Simulation summary

ScZr2ZnO (P4/mmm); DFT (r2SCAN); formation energy -1.29 eV/atom
Gd5CoSb2 (Pnma); r2SCAN+rVV10; formation energy -0.80 eV/atom
UAsS (I4/mmm); N12; formation energy -1.18 eV/atom
Ca2Ge3 (C2/m); DFT (LDA) (remark: doubtful: it includes the strain energy of another functional's geometry); formation energy -0.36 eV/atom
BaNiF4 (Cmc2_1); r2SCAN+U; formation energy -3.27 eV/atom
Co3NiB4 (Pm); DFT (r2SCAN); formation energy -0.28 eV/atom
Cu3BiTe4 (C2/m); DFT (LDA) (remark: doubtful: it includes the strain energy of another functional's geometry); formation energy 0.05 eV/atom
La2Sn2O5Se2 (I4/mmm); DFT-PBEsol; formation energy -2.12 eV/atom
cordylite-(Ce) NaBaCe2(CO3)4F; r2SCAN+U; formation energy -2.61 eV/atom
RuCu7 (Fm-3m); vdW-DF-cx; formation energy 0.16 eV/atom
Sc6FeSb2 (P-62m); DFT-PBEsol; formation energy -0.62 eV/atom
SrRhAgP (P4/nmm); DFT (r2SCAN); formation energy -0.74 eV/atom
Ni2FeAl (I4/mmm); DFT (r2SCAN); formation energy -0.35 eV/atom
Ti10PbSi (C2/m); DFT (LDA) (remark: doubtful: it includes the strain energy of another functional's geometry); formation energy -0.16 eV/atom
Ag2CuSbS4 (I-42m); DFT-PBEsol; formation energy -0.14 eV/atom
Sr2GaBiO6 (C2/m); DFT (LDA); formation energy -2.45 eV/atom